First-principles data

ScVO4 [Cmcm]; DFT-PBEsol; electron effective mass: 1.07 electron masses
Ag2CdSiO4 [I-4]; DFT-r2SCAN; electron effective mass: 0.35 electron masses
C12H6Br4O4S [C2/c]; r²SCAN+rVV10; electron effective mass: 3.50 electron masses
C₁₂H₈MnN₄S₂ [C2/c, monoclinic]; r²SCAN+rVV10; electron effective mass: 3.10 electron masses
Bi₂Ag₂NaRb₃ [Pm, monoclinic]; r²SCAN+rVV10; electron effective mass: 0.22 electron masses
Ca2PaNpO8 [P2/m]; DFT-r2SCAN; electron effective mass: 4.20 electron masses
Ir₂Ba₃H₁₂ [P-3m1, trigonal]; DFT-r2SCAN; electron effective mass: 1.20 electron masses
NaGdRe₄O₁₆·4H₂O [P-4n2, tetragonal]; DFT-r2SCAN; electron effective mass: 44.00 electron masses
Rb4H4TeSSe2 [Cm]; r²SCAN+D3(BJ)-ATM+SOC; electron effective mass: 0.40 electron masses
BaCaY4O8 [F-43m]; DFT-r2SCAN; electron effective mass: 0.47 electron masses
Sr2Mn2O5 [Cmmm]; r²SCAN+U; electron effective mass: 1.50 electron masses
Cu2NiO4 [C2/c]; r²SCAN+U; electron effective mass: 5.20 electron masses